Computed values

[r2SCAN] Co₀.₂₆₇Al₀.₇₃₃P (F-43m), statistically disordered mixed crystal: volumetric mass density = 2.91 g/cm3
[r2SCAN] IrCuNi2Al4 (R-3m): volumetric mass density = 7.982 g/cm3, mean NN distance = 2.525 Å, unit-cell parameter a = 4.135 Å, cell length c = 20.27 Å, ⟨dNN⟩ (Cu site, 8-fold coordination) = 2.524 Å
[r²SCAN+rVV10] amorphous Zn54Ga29Al17 oxide (remark: a learned potential made the glass): specific mass = 4.93 g/cm3
[r2SCAN] SrTiPd₂Bi₂ (R3m): volumetric mass density = 8.51 g/cm3, cohesive energy per atom = 3.82 eV/atom, DOS at EF = 0.103 per eV per atom
[r2SCAN] Sr₂Cd₃Ga (Cm): volumetric mass density = 5.84 g/cm3, E_compound − E_competing phases = 15 meV/atom, cohesive energy per atom = 2.03 eV/atom, DOS at EF = 0.44 per eV per atom
[r2SCAN] Ga₂Se₃ (C2/c): volumetric mass density = 4.77 g/cm3, E_compound − E_competing phases = 53 meV/atom, cohesive energy per atom = 3.30 eV/atom; vs experiment: Ga2Se3 (phase not stated): cohesive energy 3.37 eV per atom (heats of formation)
[r²SCAN+rVV10] amorphous Si87Al13 oxynitride with 18% N (remark: a learned potential made the glass): gravimetric density = 2.485 g/cm3, modulus of elasticity = 106.010 GPa, mean cationic coordination number ⟨CN⟩ = 4.009, mean nearest-neighbour bond distance = 1.664 Å, formation energy E_f = -2.570 eV/atom
[PBEsol] GdZn₂Si₂ (I4/mmm): volumetric mass density = 6.706 g/cm3, mean NN distance = 2.552 Å, unit-cell parameter a = 3.988 Å, cell length c = 10.72 Å, mean bond length at the Si site for 5-fold coordination = 2.468 Å